First-principles data

r²SCAN gives the (10-12) surface of EuCuP (space group P63/mmc) (ending in CuP over 2 Eu) an outer atoms move out from slab middle (P) of -0.20 Å and an outer atoms move out from slab middle (Cu) of -0.23 Å. r²SCAN predicts that Cu4ScSn(110) surface (space group F-43m) (terminated by a half-occupied layer of Cu over ScCu2Sn) has an outer atoms move out from slab middle (Cu) of -0.26 Å. r²SCAN gives As2LaLi3(0001) surface (space group P-3m1) (terminated by a half-occupied layer of Li over Li and As) an outer atoms move out from slab middle (Li) of -0.46 Å. r²SCAN predicts that the (110) surface of half-Heusler YPdSb (space group F-43m) (ending in YPdSb over YPdSb) has an outer atoms move out from slab middle (Y) of -0.07 Å, an outer atoms move out from slab middle (Pd) of -0.17 Å and an outer atoms move out from slab middle (Sb) of 0.09 Å.